r²SCAN run on Cu4Rh2La (I4/mmm, #139) finished: electron occupation of the 3d subshell per copper atom = 9.7, band center ε_3d − EF of occupied Cu states = -2.99 eV
r²SCAN run on Zn3Au4Ni (P4/mmm, #123) finished: electron occupation of the 3d subshell per nickel atom = 9.0, band center ε_3d − EF of occupied Ni states = -1.05 eV, electron occupation of the 5d subshell per gold atom = 9.8, band center ε_5d − EF of occupied Au states = -5.05 eV, electron occupation of the 3d subshell per zinc atom = 10, band center ε_3d − EF of occupied Zn states = -7.91 eV
r²SCAN run on ordered ScIn0.75Al0.25 (P4/mmm, #123) finished: electron occupation of the 3d subshell per scandium atom = 1.9, band center ε_3d − EF of occupied Sc states = -1.48 eV, electron occupation of the 5s subshell per indium atom = 1.1, band center ε_5s − EF of occupied In states = -5.94 eV, electron occupation of the 5p subshell per indium atom = 2.4, band center ε_5p − EF of occupied In states = -2.58 eV
r²SCAN run on BiAg3F8 (P2, #3) finished: electron occupation of the 4d subshell per silver atom = 9.5, band center ε_4d − EF of occupied Ag states = -2.28 eV, electron occupation of the 6s subshell per bismuth atom = 1.8, band center ε_6s − EF of occupied Bi states = -8.01 eV, electron occupation of the 6p subshell per bismuth atom = 1.0, band center ε_6p − EF of occupied Bi states = -4.77 eV
r²SCAN run on Ni2MgGe (Cmcm, #63) finished: electron occupation of the 3d subshell per nickel atom = 9.0, band center ε_3d − EF of occupied Ni states = -1.98 eV, electron occupation of the 4s subshell per germanium atom = 1.6, band center ε_4s − EF of occupied Ge states = -9.48 eV, electron occupation of the 4p subshell per germanium atom = 3.3, band center ε_4p − EF of occupied Ge states = -4.23 eV
r²SCAN run on Rh2TiHfSb2 (Pm, #6) finished: electron occupation of the 5s subshell per antimony atom = 1.5, antimony 5s band centre (filled states only, valence band top at zero) = -10.11 eV, electron occupation of the 5p subshell per antimony atom = 3.6, antimony 5p band centre (filled states only, valence band top at zero) = -3.49 eV
r²SCAN run on Cu3NiCa2Sb4 (P-4m2, #115) finished: electron occupation of the 5p subshell per antimony atom = 4.0, band center ε_5p − EF of occupied Sb states = -3.57 eV
r2SCAN+U run on Cu2K4Cs2O5 (C2, #5) finished: electron occupation of the 5p subshell per cesium atom = 5.9, cesium 5p band centre (filled states only, valence band top at zero) = -8.77 eV, electron occupation of the 3p subshell per potassium atom = 5.9, potassium 3p band centre (filled states only, valence band top at zero) = -13.29 eV, electron occupation of the 3d subshell per copper atom = 9.3, copper 3d band centre (filled states only, valence band top at zero) = -3.60 eV